Calculated properties

formula	space group	theory	VB1–VB2 splitting [eV]
monoclinic SnRb2H4	P2_1/m	r2SCAN	0.00
cubic SnTlCaNa	F-43m	r2SCAN	0.37
2H-InCuO2	P6_3/mmc	r2SCAN	0.00
hexagonal LaTeF	P6_3/mmc	r2SCAN	0.00
trigonal MgYCsI6	P312	r2SCAN+rVV10	0.00
monoclinic Re3HS4	C2/m	r2SCAN	0.04
triclinic C17H10F4N2	P-1	r2SCAN+rVV10	0.21
rhombohedral V2Ta2BaO11	R-3m	r2SCAN	0.08
monoclinic DyNa2SbTe4	P2/m	r2SCAN+rVV10	0.83
tetragonal SrRbH2F	P4/mmm	r2SCAN	0.00
hexagonal BeNaSb	P6_3/mmc	r2SCAN	0.00
triclinic Cr2K2O7	P-1	r2SCAN	0.00
monoclinic SnNaBrF2	P2_1/m	r2SCAN	0.49
tetragonal Fr2AsOF5	I4mm	r2SCAN	0.00
NaMg2InSe4	I-42m	r2SCAN+rVV10	0.00
cubic MgCs6Cl8	Fm-3m	r2SCAN+rVV10	0.00
tetragonal NbNa2FrO4	I-42m	r2SCAN	0.00
tetragonal CeLi2PN	I4/mcm	r2SCAN	0.01
BaHf(PO4)2	P-3	r2SCAN	0.00
monoclinic WYN3	Pm	r2SCAN	0.96
C7H7NO	P21/c	r2SCAN+rVV10	0.00
NaInCr2O8·2H2O	C2/m	r2SCAN	0.06
rhombohedral AcSb5O12	R-3m	r2SCAN	0.09
rhombohedral ScI3	R-3	r2SCAN+rVV10	0.00
tetragonal Be4SrLi2O6	P4/ncc	r2SCAN	0.00
hexagonal NbTaNa2Te4	P-6m2	r2SCAN+rVV10	0.16
orthorhombic Rb2GaB5O10·4H2O	C222_1	r2SCAN	0.00
rhombohedral Zn6O11B3H	R3c	r2SCAN	0.00
trigonal SnCu2BaS4	P3_121	r2SCAN	0.00
rhombohedral Cd4TeSe3	R3m	r2SCAN+rVV10	0.00
Pb2Tb2O7	Fd-3m	r2SCAN	0.00
ZnF2	Pbcn	r2SCAN	0.00